With r2SCAN+rVV10, we obtain for trigonal Sb₂Te(0001) on cubic ScAl₃(111) a work of separation of 0.87 J/m², a shortest distance across of 2.79 Å and a contact potential of 0.09 eV.
With r2SCAN, we obtain for ScCo₃C (#221) a log moment slope with log volume of 1.89 and a hydrostatic bulk modulus of 180 GPa.
With r2SCAN+rVV10, we obtain for Fm-3m TaC(100) on P-62m SrP(10-10) (remark: this method failed a lab check: work of separation) a work of separation of 1.41 J/m².
Calculations on Li₂TlSbBr₆ (#148) with LDA yield a mean electron effective mass of 0.54 m_e.
Calculations on Ba2SrV2O8 (R-3m) with r2SCAN yield a bulk over shear modulus of 2.41, a longitudinal sound speed of 5.08 km/s, a transverse sound speed of 2.63 km/s, a mean sound speed of 2.94 km/s, a Debye temperature of 352 K and a minimum lattice thermal conductivity of 0.93 W/(m K).
With r2SCAN, we obtain for Ba₃BiRuIrO₉ (#9) a distance to the next valence band of its spin of 0.00 eV.
Calculations on NiSc₆Br₁₀ (#2) with r2SCAN+rVV10 yield a mean Bader basin volume (Ni) of 27.8 Å³, a mean Bader basin volume (Sc) of 11.5 Å³ and a mean Bader basin volume (Br) of 34.5 Å³.
Calculations on 4M-yttrium selenide fluoride with r2SCAN yield an electron mass (along b) of 0.42 m_e, an electron mass (along a) of 2.4 m_e and an electron mass (normal to the ab plane) of 16 m_e.
With r2SCAN+rVV10, we obtain for BaAu₂SiSe₄ (#20) a density of 6.82 g/cm³, an energy above competing phases of 13 meV/atom and a cohesive energy of 4.02 eV/atom.
Calculations on a KZrS₂(0001) slab (#166) with r2SCAN yield a surface energy of 0.54 J/m2.
With SOGGA, we obtain for V6WMo (Amm2) a density of states within about 0.4 eV of the Fermi level of 1.283 states/eV per atom.
With HSE06, we obtain for Cl replacing Se complexed with N replacing Se in 2H-tungsten(IV) selenide a binding energy (positive if they attract) (Cl_Se(+1) + N_Se(-1) → Cl_Se–N_Se(0)) of 0.74 eV.
With HSE06, we obtain for the (11-1) surface of AgAlSeS (Cc) (ending in S over Al, from the bulk band edges) a surface ionization energy of 6.67 eV.
With r2SCAN, we obtain for FeRh₁₈Zn₁₀B₈ (#127) a shear modulus of 87.5 GPa, a Young's modulus of 232 GPa, a Poisson ratio of 0.32, a density of 9.82 g/cm³, a hydrostatic bulk modulus of 217 GPa and a universal anisotropy index of 0.17.
With r2SCAN, we obtain for ZrCuZn₂ (#63) a mean Bader charge (Zr) of 1.50 e, a mean Bader charge (Cu) of -0.77 e and a mean Bader charge (Zn) of -0.36 e.
Calculations on mobile electrons in BaCa₂Bi₂ (#164) with HSE06 + spin-orbit coupling yield a Seebeck coefficient at 600 K (doping 1e+18 per cm³) of -620 μV/K, a Seebeck coefficient at 600 K (doping 1e+19 per cm³) of -423 μV/K, a Seebeck coefficient at 600 K (doping 1e+20 per cm³) of -231 μV/K and a Seebeck coefficient at 600 K (doping 1e+21 per cm³) of -74 μV/K.
Calculations on Cs₂Ba₂PAs (#99) with AM05 yield a formation energy of -0.69 eV/atom.
With r2SCAN, we obtain for Ba₂ZnTcO₆ (#225) a states at the Fermi level of 0.44 per eV per atom.
With HSE06 + spin-orbit coupling, we obtain for mobile holes (h⁺) in CaBiO₃ (#146) a Seebeck coefficient at 300 K (doping 1e+18 per cm³) of 700 μV/K, a Seebeck coefficient at 300 K (doping 1e+19 per cm³) of 501 μV/K, a Seebeck coefficient at 300 K (doping 1e+20 per cm³) of 304 μV/K and a Seebeck coefficient at 300 K (doping 1e+21 per cm³) of 111 μV/K.
With r2SCAN, we obtain for inverse spinel Zn2SnO4 (Imma) a mean Bader basin volume (Zn) of 9.9 Å³, a mean Bader basin volume (Sn) of 9.8 Å³ and a mean Bader basin volume (O) of 12.8 Å³.
With r2SCAN+rVV10, we obtain for Ge₃MoTe₃O₂F₁₆ (#1) a density of 4.44 g/cm³, an energy above competing phases of 3 meV/atom and a cohesive energy of 4.09 eV/atom.
Calculations on an Y₂Ir₃Al(101̄1) slab (#166) (outermost layer a half layer of Ir, subsurface Y) with r2SCAN yield a surface energy of 1.90 J/m2.
With r2SCAN with HSE06 band edges, we obtain for crystalline IrW on amorphous Al2O3 (remark: a learned potential made the glass; doubtful) a hole barrier of 3.647 eV.
Calculations on Ba₃CrSb₂O₉ (#164) with HSE06 yield a computed band gap of 0.00 eV.